Calculated properties

r2SCAN run on Cl4LiPbRb (P21/m, No. 11) finished: r2SCAN gap without the coupling = 4.40 eV
r2SCAN run on YTi2Sn (Cmcm), 119Sn Mössbauer spectrum finished: isomer shift against CaSnO3 or SnO2 (Sn) = 1.75 mm/s, quadrupole splitting (Sn) = -0.29 mm/s, field gradient Vzz (Sn) = 3.46 ×10²¹ V/m², field gradient's asymmetry (Sn) = 0.07
HSE06 run on AsMg4RbSb2 (P4/mmm, No. 123) finished: theoretical least direct gap = 1.44 eV, theoretical band gap with spin-orbit coupling = 1.27 eV, theoretical least direct gap with spin-orbit coupling = 1.27 eV
r2SCAN run on ZnCrN2 (I-42d) finished: bulk over shear modulus = 2.46, longitudinal sound speed = 7.26 km/s, transverse sound speed = 3.73 km/s, mean sound speed = 4.18 km/s, Debye temperature = 556 K, minimum lattice thermal conductivity = 1.6 W/(m K)
r2SCAN run on Mn2Rh3Zn (Cmmm, No. 65) finished: electrons per atom (filled shells, Mn 3d) = 5.5, band centre from the Fermi level (filled shells, Mn 3d) = -2.74 eV, electrons per atom (filled shells, Rh 4d) = 8.5, band centre from the Fermi level (filled shells, Rh 4d) = -2.45 eV, electrons per atom (filled shells, Zn 3d) = 10, band centre from the Fermi level (filled shells, Zn 3d) = -6.89 eV
MACE-MPA-0 (machine-learned potential) run on ordered Mg0.2Cd0.8O (I-4, No. 82) finished: lowest optical phonon at the zone centre (negative if imaginary) = 80.17 cm⁻¹
LDA run on Cd2MgS5Zn2 (Imm2, No. 44), under biaxial strain of +1% in the (001) plane finished: theoretical smallest direct gap = 1.444 eV
r2SCAN run on PbSr2 (P63/mmc, No. 194) finished: shear modulus = 18 GPa, Young's modulus = 44 GPa
r2SCAN+rVV10 with HSE06 band edges run on TeZn, Mo_{i} finished: transition level above valence band (+3/+2) = 0.15 eV, transition level below conduction band (+3/+2) = 2.17 eV, transition level above valence band (+2/+1) = 0.69 eV, transition level below conduction band (+2/+1) = 1.63 eV, transition level above valence band (+1/0) = 1.29 eV, transition level below conduction band (+1/0) = 1.03 eV
r2SCAN shifted to the HSE06 gap run on Cl3FK2Mg (Immm, No. 71) finished: refractive index at long wavelengths = 1.59, electronic permittivity = 2.52, refractive index at 589 nm = 1.60, birefringence at long wavelengths = 0.041, birefringence at 589 nm = 0.044, Abbe number = 56
LDA run on SeTe2Y3 (P-3m1, No. 164) (remark: without LO-TO splitting) finished: top optical phonon = 217 cm⁻¹
r2SCAN+rVV10 run on molybdenum(100) deposited on monoclinic HZO(001) [ferroelectric hafnia (100)] finished: shortest distance across = 1.99 Å, interface dipole = -0.65 eV